First-principles data

Mg4RbP2As in No. 123, +3.6% [100] uniaxial strain | GGA-PBEsol | lowest optical-branch frequency at the BZ center (negative for an imaginary mode) 21.51 cm-1
ordered W0.375Mo0.625 in No. 123, keeping the W3Cr5 lattice | HSE | lowest optical-branch frequency at the BZ center (negative for an imaginary mode) 94.68 cm-1
NaIrTe2 in P-3m1 | GGA-PBEsol | lowest optical-branch frequency at the BZ center (negative for an imaginary mode) 111.5 cm-1
Ga2InB2P5 in No. 160 | PET-OMAD-S (machine-learned potential) | lowest optical-branch frequency at the BZ center (negative for an imaginary mode) 52.49 cm-1
TiLiNO in No. 59 | SevenNet-l3i5 (machine-learned potential) | lowest optical-branch frequency at the BZ center (negative for an imaginary mode) 78.94 cm-1
ordered Sn0.5Ge0.125Si0.375 in No. 160 | PET-OMat-S (machine-learned potential) | lowest optical-branch frequency at the BZ center (negative for an imaginary mode) 21.26 cm-1
MgZrIrTl in F-43m | r²SCAN | lowest optical-branch frequency at the BZ center (negative for an imaginary mode) 116.0 cm-1 | mean κ_lat (T = 300 K) 3.283 W/m·K | average κL at 300 K (isotopically pure) 3.297 W/m·K
WZnF6 in No. 149 | GGA-PBEsol (remark: doubtful: a missing or small moment may come from starting with too little spin, or none) | lowest optical-branch frequency at the BZ center (negative for an imaginary mode) 112.2 cm-1
V2Mn3O8 in No. 2 | r²SCAN | lowest optical-branch frequency at the BZ center (negative for an imaginary mode) -46.17 cm-1
AlGaAg2Se4 in No. 82 | r²SCAN | lowest optical-branch frequency at the BZ center (negative for an imaginary mode) 26.36 cm-1 | mean κ_lat (T = 300 K) 0.911 W/m·K | in-plane (⊥ c) lattice thermal conductivity at 300 K 0.972 W/m·K | c-axis κ_lat at 300 K 0.789 W/m·K | average κL at 300 K (isotopically pure) 0.914 W/m·K
BaRaCaTeO6 in F-43m | PBEsol+D3(BJ) | lowest optical-branch frequency at the BZ center (negative for an imaginary mode) 60.85 cm-1 | average high-frequency dielectric constant 4.080 | zero-frequency electronic refractive index (directional average) 2.020 | double refraction (ne − no) 0.000
B19 PtTi, +4.5% [001] uniaxial strain | PET-OMat-S (machine-learned potential) | lowest optical-branch frequency at the BZ center (negative for an imaginary mode) 57.19 cm-1
Sc2Se in No. 129 | HSE | lowest optical-branch frequency at the BZ center (negative for an imaginary mode) 95.44 cm-1
MgCdZn5S7 in R3m | HSE | lowest optical-branch frequency at the BZ center (negative for an imaginary mode) 31.04 cm-1
InZrHf2C in No. 123 | GGA-PBEsol | lowest optical-branch frequency at the BZ center (negative for an imaginary mode) 122.8 cm-1
SrCaMg4In2Sn2 in Amm2 | GGA-PBEsol | lowest optical-branch frequency at the BZ center (negative for an imaginary mode) 50.78 cm-1